Computed values

Within DFT (PBEsol), Ca on 3-plane MgS on GaAs(110) is found to have a log10 of the gap-state density at midgap of 12.61 per eV and cm² and a work of separation of 1.34 J/m2. Within DFT (PBEsol), Ni (collinear AFM, moments changing sign from one (111) plane to the next) (remark: doubtful: the average over energy may be far from the value at the Fermi level itself, and can even change the other way) is found to have a mean density of states in a window of roughly ±0.4 eV centred on EF of 2.066 states/eV per atom. NaReO4 (space group I4_1/a, tetragonal) was studied in r2SCAN meta-GGA, where its bulk elastic modulus equals 32 GPa. TiNbS4 (space group Pmma, orthorhombic) was studied in r2SCAN meta-GGA, where its density equals 3.66 g/cm^3, its energy above the lowest-energy combination of other phases equals 101 meV per atom, its cohesive energy Ec equals 5.08 eV/atom and its density of states at the Fermi level equals 0.17 per eV per atom. Within DFT-LDA, TiZr2NbN4 (space group P-6m2) (on the lattice of HfZr2NbN4) is found to have a mean density of states in a window of roughly ±0.2 eV centred on EF of 0.423 states/eV per atom. Within r2SCAN meta-GGA, CsRb3H4 (space group Pm-3m, cubic) is found to have a harmonic average of the effective mass of holes over crystal directions of 0.860 m₀, a highest phonon frequency at q = 0 for the cell used in the calculation of 609.0 1/cm and a ΔE_mix vs. Fm-3m CsH and Fm-3m RbH of 10.71 meV per atom. EuNiSn2 (space group Cmcm, orthorhombic) was studied in r2SCAN meta-GGA, where its maximum on-site magnetic moment equals 6.83 μ_B, its magnetic polarization J equals 0.00 T, its spin polarization ratio at the Fermi energy (absolute value) equals 0.0 % and its ferromagnetic stabilization energy relative to the lowest competing magnetic order equals -4 meV per magnetic atom. Within the Bethe-Salpeter equation (on r²SCAN's bands, from G0W0's gap), Ca(OH)F (space group Pmn2_1, orthorhombic) is found to have a calculated first bright exciton energy (based on the G0W0 gap) of 7.38 eV. Within GFN1-xTB (tight binding), ω-Ti is found to have a lowest q = 0 optical phonon frequency ν_opt (minus sign if imaginary) of -48.76 1/cm. Within DFT (PBE), SiGe (space group Pmma) (-0.5% biaxial strain in the (001) plane) is found to have an energy relative to the unstrained structure of 0.517 meV per atom and a mean in-plane stress σ∥ (positive = tensile) of -0.728 GPa. CsAsO2 (space group Cc, monoclinic) was studied in HSE06 hybrid DFT, where its calculated minimum vertical gap between the valence and conduction bands equals 4.26 eV. Within VASP (PBEsol with hybrid band edges), SnSe doped to 10^20.3 cm⁻³ with lithium and grown at 700 °C with the anion chemical potential a fraction 1 of the way from the anion-poor to the anion-rich limit is found to have a log10 p (cm^-3) of 20.29, an acceptor ionization energy of 0.00087 eV and a supersaturation in energy terms of 0.0276 eV.